{"formula": "Sr2ZnO3", "sg": "Pnma", "case": "Li on Zn's site", "xc": "r2SCAN with HSE06 band edges", "emission bandwidth at 300 K for electron capture by a center of charge 0 [eV]": 0.59}
{"formula": "iridium(111) deposited on antimony trioxide (100) (valentinite structure)", "xc": "r2SCAN+rVV10", "remark": "this method failed a lab check: a work of adhesion's change between two substrates", "separation work [J/m²]": 0.860, "work of adhesion (limited to the metal's work of cohesion) [J/m²]": 0.861, "contact angle θ [deg]": 135}